Calculated properties

compound  space group  theory  result
FeBrCl₂  Imma  r2SCAN+U+rVV10  distance between the nearest iron and bromine atoms 2.30 angstrom; distance between the nearest iron and chlorine atoms 2.38 angstrom
NdY₂In₃Se₆  C2/m  r2SCAN+rVV10  distance between the nearest yttrium and selenium atoms 2.87 angstrom; distance between the nearest neodymium and selenium atoms 2.94 angstrom; distance between the nearest indium and selenium atoms 3.22 angstrom
CuSc₆I₁₀  P1̄  r2SCAN+rVV10  distance between the nearest copper and scandium atoms 2.53 angstrom; distance between the nearest scandium and iodine atoms 2.86 angstrom
Y₃AgIn  Cmcm  r2SCAN  distance between the nearest yttrium and silver atoms 3.14 angstrom; distance between the nearest yttrium and indium atoms 3.18 angstrom
Fe2PdPt9  P4/mmm  r2SCAN  distance between the nearest iron and platinum atoms 2.68 angstrom; shortest Pt–Pt bond length 2.73 angstrom; distance between the nearest palladium and platinum atoms 2.76 angstrom
Y₃PoI₇  P3m1  r2SCAN+rVV10  distance between the nearest yttrium and iodine atoms 3.03 angstrom; distance between the nearest yttrium and polonium atoms 3.06 angstrom
Sr2AgZn4Ga3  P-4m2  r2SCAN  distance between the nearest zinc and gallium atoms 2.53 angstrom; distance between the nearest silver and zinc atoms 2.60 angstrom; distance between the nearest strontium and gallium atoms 3.36 angstrom
Ca₁₀(AsO₄)₆S  P3̄  r2SCAN  distance between the nearest arsenic and oxygen atoms 1.68 angstrom; distance between the nearest calcium and oxygen atoms 2.32 angstrom; distance between the nearest calcium and sulfur atoms 3.00 angstrom